| compound | space group | method | average volume of strontium atoms by Bader partitioning [Å³] | average volume of rhenium atoms by Bader partitioning [Å³] | average volume of sulfur atoms by Bader partitioning [Å³] |
|---|---|---|---|---|---|
| Re6Sr2S11 | R-3c | DFT (r2SCAN) | 19.6 | 13.4 | 23.8 |